{"compound": "potassium barium manganese chloride (KBa2MnCl8)", "space_group": "#2", "method": "r2SCAN+U+rVV10", "hole effective density of states (Nv) at 300 K [cm^-3]": 1.5e+20, "valence-band separation E_v1 − E_v2 within the VBM spin channel [eV]": 0.03, "splitting between the highest spin-up and highest spin-down valence states [eV]": 0.12}
{"compound": "monoclinic EuPO4", "method": "DFT-r2SCAN", "hole effective density of states (Nv) at 300 K [cm^-3]": 3.4e+20, "valence-band separation E_v1 − E_v2 within the VBM spin channel [eV]": 0.00, "splitting between the highest spin-up and highest spin-down valence states [eV]": 0.18}
{"compound": "NiPdF5", "space_group": "P-1", "method": "r2SCAN+U", "hole effective density of states (Nv) at 300 K [cm^-3]": 2.4e+20, "valence-band separation E_v1 − E_v2 within the VBM spin channel [eV]": 0.53, "splitting between the highest spin-up and highest spin-down valence states [eV]": 0.13}
{"compound": "sodium scandium plutonium selenide (Na2ScPuSe4)", "space_group": "#10", "method": "r2SCAN+rVV10", "hole effective density of states (Nv) at 300 K [cm^-3]": 1.4e+19, "valence-band separation E_v1 − E_v2 within the VBM spin channel [eV]": 0.34, "splitting between the highest spin-up and highest spin-down valence states [eV]": 1.27}
{"compound": "magnesium chromium fluoride (MgCrF5)", "space_group": "#14", "method": "r2SCAN+U", "hole effective density of states (Nv) at 300 K [cm^-3]": 4.2e+20, "valence-band separation E_v1 − E_v2 within the VBM spin channel [eV]": 0.00, "splitting between the highest spin-up and highest spin-down valence states [eV]": 2.00}
{"compound": "pseudo-hollandite Cr5RbSe8", "method": "DFT-r2SCAN", "hole effective density of states (Nv) at 300 K [cm^-3]": 7.1e+19, "valence-band separation E_v1 − E_v2 within the VBM spin channel [eV]": 0.05, "splitting between the highest spin-up and highest spin-down valence states [eV]": 0.29}
{"compound": "Am3TaO6", "space_group": "P21/c", "method": "DFT-r2SCAN", "hole effective density of states (Nv) at 300 K [cm^-3]": 1.5e+21, "valence-band separation E_v1 − E_v2 within the VBM spin channel [eV]": 0.00}